RhLa3Te4 in R3m, no. 160 / PBE / net magnetization 0.0 μ_B/atom
Ga3BeOs2Ti3 in P-62m, no. 189 / r2SCAN / net magnetization 0.0 μ_B/atom